| formula | theory | remark | static relative permittivity εr |
|---|---|---|---|
| non-crystalline hafnium barium lanthanum oxide (Hf₀.₆₇Ba₀.₁₈La₀.₁₅O₁.₇₄₅) | r2SCAN meta-GGA | a learned potential made the glass | 17.972 |